Calculated properties

## rhombohedral Ti₃Si₄C₇ (R3m, #160), +2.4% equibiaxial strain in (0001)
HSE results
calculated lowest direct band-gap energy E_dir: 2.041 eV

## rhombohedral HfY₃Na₃Se₈ (R3̄m, #166)
r2SCAN+rVV10 results
EFG tensor eigenvalue V_zz for Hf: -0.61 ×10²¹ V/m²
η of the EFG at Hf: 0.00
Hf quadrupolar coupling magnitude: 49.7 MHz
Hf NQR frequency ν_NQR (highest line): 10.7 MHz

## monoclinic Tc₂La₅O₁₂ (C2/m, #12)
r²SCAN results
E_hull: 0.0 meV/atom
atomisation energy per atom: 6.57 eV/atom
theoretical density: 6.23 g/cm^3

## monoclinic TiHfI₆ (C2/m, #12)
r2SCAN+U+rVV10 results
mean Ti spin magnetic moment including the spin polarization it induces: 2 Bohr magnetons